{"compound": "Pb2MnOsO8", "space_group": "Cmmm", "method": "DFT-r2SCAN", "unit cell volume (24 atoms) [Å³]": 298.3}
{"compound": "Eu1 F7 Zr1", "space_group": "P2_1", "method": "DFT-r2SCAN", "unit cell volume [Å³]": 290.0, "number of formula units Z": 2, "volume per atom [Å³]": 16.11}
{"compound": "Ti8C5", "space_group": "R-3m", "method": "GFN1-xTB (tight binding)", "unit cell volume (hexagonal axes, 39 atoms) [Å³]": 462.1}
{"compound": "Mo3Cu", "space_group": "Pm-3n", "method": "PET-OMat-S (machine-learned potential)", "unit cell volume [Å³]": 118.8, "number of formula units Z": 2}